zircon-type HfSiO4, nearest-neighbor V_Si–V_O pair by hybrid DFT (HSE06) (remark: v_O–v_Si can rearrange into a lower defect) → net spin moment (charge -2) 0 μB, net spin moment (charge -3) 1 μB
cubic Cs2NaAsBr6 [#225], Na_i⁰, 30-atom cell, from the pure elements by DFT (r2SCAN) → formation energy -0.2 eV
tetragonal Cu2GaAlTe4 [#82] by Boltzmann equation in r2SCAN+rVV10 → share of the lattice thermal conductivity that is tunnelling between modes at 300 K by the Boltzmann equation in r2SCAN 1.00 %, ratio of the best direction's lattice thermal conductivity to the worst's at 300 K by the Boltzmann equation in r2SCAN 1.02, lattice thermal conductivity in its worst direction at 300 K by the Boltzmann equation in r2SCAN 12.09 W/(m K), mean width of the phonons, as a share of their frequency, at 300 K by the Boltzmann equation in r2SCAN 1.00 %, mean lattice thermal conductivity at 300 K by the Boltzmann equation in r2SCAN 12.25 W/(m K)
2H-WSe2, H_i by DFT (r2SCAN) → transition level above valence band (+1/0) 0.99 eV
orthorhombic GdErAg2S4 [#35] by r2SCAN shifted to the HSE06 gap → refractive index at 589 nm (along a) 2.83, refractive index at 589 nm (along b) 2.83, refractive index at 589 nm (along c) 2.74
hexagonal ErAl3C3 [#194] by DFT (r2SCAN) → electron mass (in the ab plane) 0.26 m_e, electron mass (along c) 0.60 m_e
rhombohedral Au3InO6 [#148] by DFT (r2SCAN) → shear modulus 57 GPa, Young's modulus 153 GPa
orthorhombic Na3VOS3 [#36] by DFT (r2SCAN) → electrons per atom (filled shells, V 3d) 3.5, band centre from the valence band top (filled shells, V 3d) -2.77 eV, electrons per atom (filled shells, O 2p) 4.8, band centre from the valence band top (filled shells, O 2p) -3.47 eV, electrons per atom (filled shells, S 3p) 4.9, band centre from the valence band top (filled shells, S 3p) -1.39 eV
orthorhombic TbTmS2Cl2 [#25] by hybrid DFT (HSE06) (remark: 4f levels left out) → calculated least direct gap 3.80 eV
ZnSe, Cl migration by the interstitial mechanism, zinc-blende, charge +1 by CCSD(T) embedded in RPA+ (remark: this method missed its lab check) → migration barrier (in all three dimensions) 0.62 eV
MgZn on amorphous HfO2 by r2SCAN with HSE06 band edges (remark: a learned potential made the glass; doubtful) → hole barrier 4.608 eV
rhombohedral CsBe2VCl8 [#148] by r2SCAN+U+rVV10 → energy above hull 39 meV/atom, density 2.89 g/cm³
Pm-3m HfRu(111) on P63/mmc BaAgP(0001) by r2SCAN+rVV10 (remark: this method failed a lab check: work of separation) → work of separation 2.15 J/m²
monoclinic Ta2VO6 [#12] by hybrid DFT (HSE06) → electronic permittivity 4.14, refractive index 2.03, birefringence 0.146, reflectance below the gap 0.116, electronic polarisability 13.8 Å³ per formula unit
orthorhombic SrAu3 [#47] by DFT (r2SCAN) → plasma frequency 5.42 eV, rms Fermi velocity 10.8 ×10⁵ m/s, resistivity times mean free path 18.6 ×10⁻¹⁶ Ω m², lowest plasma frequency 3.67 eV, highest plasma frequency 6.25 eV, resistivity times mean free path along best axis 13.7 ×10⁻¹⁶ Ω m²
tetragonal BaIr2GaB [#107] by DFT (r2SCAN) → volume 20 Å³/atom